Simulation summary

r²SCAN+rVV10 run on Hg₂SnCl₆ [C2/c] finished: nearest-neighbour bond length d(Hg–Cl) = 2.29 Å, nearest-neighbour bond length d(Sn–Cl) = 2.61 Å
PBEsol with spin–orbit coupling run on β-LiSn finished: ħω_ph at 50% of cumulative ρ(77 K) = 8.6 meV
DFT-r2SCAN run on Sc₆BSe₅ [C2/m] finished: unscreened Drude ħω_p = 3.54 eV, lowest of the three principal unscreened plasma energies = 3.43 eV, lowest plasmon frequency = 18.23 eV, opaque-surface solar absorptance α_sol = 64 %, visible light transmittance of a 10 nm film = 55 %, width of the hyperbolic frequency range = 0.00 eV
DFT-r2SCAN run on (1 0 1) KSmF₄ surface [Pnma], terminated by F over a half layer of F, K, a half layer of F and Sm finished: shift of the outer F atoms toward the vacuum, relative to the slab midplane = -0.17 Å